{"formula": "SrLa2O4", "sg": "Fd-3m", "xc": "DFT-r2SCAN", "shear modulus [GPa]": 32.5, "Young's modulus [GPa]": 87.6, "Poisson ratio": 0.35, "density [g/cm³]": 5.19, "hydrostatic bulk modulus [GPa]": 94.5, "universal anisotropy index": 0.39}
{"formula": "Hf3TiRu4", "sg": "Im-3m", "xc": "DFT-r2SCAN", "shear modulus [GPa]": 110, "Young's modulus [GPa]": 282}
{"formula": "Ga2Cu2PtNi2", "sg": "C2/m", "xc": "DFT-r2SCAN", "shear modulus [GPa]": 56.5, "Young's modulus [GPa]": 153, "Poisson ratio": 0.36, "density [g/cm³]": 11, "hydrostatic bulk modulus [GPa]": 177, "universal anisotropy index": 1.1}
{"formula": "GdAg9Au17", "sg": "Cm", "xc": "DFT-r2SCAN", "shear modulus [GPa]": 24, "Young's modulus [GPa]": 68}
{"formula": "Mg3Na2F8", "sg": "C2/m", "xc": "DFT-r2SCAN", "shear modulus [GPa]": 25, "Young's modulus [GPa]": 65}
{"formula": "Ti5B6", "sg": "Cmmm", "xc": "DFT-r2SCAN", "shear modulus [GPa]": 217.8, "Young's modulus [GPa]": 495}
{"formula": "Sr4Ba3O7", "sg": "R-3m", "xc": "DFT-r2SCAN", "shear modulus [GPa]": 48, "Young's modulus [GPa]": 121}
{"formula": "Pd5La2Si2", "sg": "P4/mmm", "xc": "DFT-r2SCAN", "shear modulus [GPa]": 41.5, "Young's modulus [GPa]": 112, "Poisson ratio": 0.35, "density [g/cm³]": 8.64, "hydrostatic bulk modulus [GPa]": 120, "universal anisotropy index": 0.40}
{"formula": "spinel Mn3ZnLi2O8", "xc": "r2SCAN+U", "shear modulus [GPa]": 71.1, "Young's modulus [GPa]": 183, "Poisson ratio": 0.29, "density [g/cm³]": 4.55, "hydrostatic bulk modulus [GPa]": 142, "universal anisotropy index": 0.44, "experiment": "Mn3ZnLi2O8 (ordered spinel): density = 4.5 g/cm³ (X-ray density)"}
{"formula": "Zn16AgSc2", "sg": "R3m", "xc": "DFT-r2SCAN", "shear modulus [GPa]": 52.8, "Young's modulus [GPa]": 135, "Poisson ratio": 0.27, "density [g/cm³]": 7.22, "hydrostatic bulk modulus [GPa]": 99.4, "universal anisotropy index": 0.06}
{"formula": "RhYSr2O6", "sg": "P21/c", "xc": "DFT-r2SCAN", "shear modulus [GPa]": 60.5, "Young's modulus [GPa]": 160, "Poisson ratio": 0.32, "density [g/cm³]": 5.65, "hydrostatic bulk modulus [GPa]": 148, "universal anisotropy index": 0.25}
{"formula": "Sr3Rh4Cu2", "sg": "C2/m", "xc": "DFT-r2SCAN", "shear modulus [GPa]": 29.9, "Young's modulus [GPa]": 79.6, "Poisson ratio": 0.33, "density [g/cm³]": 6.85, "hydrostatic bulk modulus [GPa]": 76.8, "universal anisotropy index": 2.2}